Simulation summary

## monoclinic InGa3P2As2 [Cm]
GGA-PBEsol results
cell volume (16 atoms): 362.0 Å³

## antifluorite K2Se [Fm-3m]
r2SCAN meta-GGA results
cell volume (Z = 4): 452.4 Å³
volume per atom: 37.70 Å³

## trigonal Ga3N2 [P3m1]
r2SCAN meta-GGA results
volume of the conventional unit cell: 1018 Å³
number of atoms in the cell: 80

## MgSnAsP [I212121]
HSE06 hybrid DFT results
volume of the conventional unit cell: 419.7 Å³
number of atoms in the cell: 16
volume per atom: 26.23 Å³

## orthorhombic CsAsS3 [Immm]
MS1 results
unit cell volume (20 atoms): 702.5 Å³

## layered perovskite strontium orthotitanate
HSE06 hybrid DFT results
volume of the unit cell: 189.0 Å³
number of formula units Z: 2

## rhombohedral PbMg4SeTe4 [R3m]
r2SCAN meta-GGA results
volume of the conventional unit cell (hexagonal axes, 30 atoms): 1030 Å³

## monoclinic KBaMnBr5 [C2/c]
r2SCAN+U+rVV10 results
cell volume (Z = 4): 1243 Å³

## monoclinic Cd2Zn2S3Se [Pm]
r2SCAN meta-GGA results
unit cell volume: 185.1 Å³
number of atoms in the cell: 8

## MgSc2GeN4 [I-42m]
r2SCAN meta-GGA results
cell volume (Z = 2): 211.0 Å³

## Ra2GdBiO6 [P63mc]
r2SCAN meta-GGA results
cell volume V (Z = 2): 363.2 Å³

## tetragonal MgZr2Ir3 [P4/mmm]
r2SCAN+D3(BJ)-ATM results
conventional cell volume: 101.2 Å³
number of atoms in the cell: 6
volume per atom: 16.86 Å³

## tetragonal RbFeTe2 [I-4m2]
r2SCAN meta-GGA results
volume of the unit cell (Z = 2): 271.1 Å³
volume per atom: 33.89 Å³

## tetragonal CsRb2ReO4 [I-42m]
HSE06 hybrid DFT results
volume of the conventional unit cell: 357.1 Å³
number of atoms in the cell: 16

## tetragonal Bi2ZrO4F2 [I4/mmm]
HSE06 hybrid DFT results
unit cell volume (Z = 2): 237.8 Å³

## monoclinic aluminum monosulfide [C2/m]
r2SCAN meta-GGA results
cell volume V: 556.8 Å³
number of formula units Z: 12